DFT results

La2Pt4AsP3 [P-4m2]; r2SCAN meta-GGA; worst-axis ρ_0λ: 56.9 ×10⁻¹⁶ Ω m²
Zr2S3 [P-31c]; r2SCAN meta-GGA; Drude plasma frequency: 2.86 eV; √⟨v_F²⟩: 4.06 ×10⁵ m/s; electrical resistivity times electron MFP: 25.0 ×10⁻¹⁶ Ω m²; ω_p,min: 1.48 eV; ω_p,max: 3.34 eV; resistivity–mean free path product along the best axis: 18.5 ×10⁻¹⁶ Ω m²